{"formula": "β-LiAsSe₂", "case": "Li monovacancy (V(Li))", "xc": "r2SCAN with HSE06 band edges", "remark": "further charges may be stable", "unpaired electron count at charge +1": 0.00, "unpaired electron count at charge 0": 1, "unpaired electron count at charge -1": 0.00}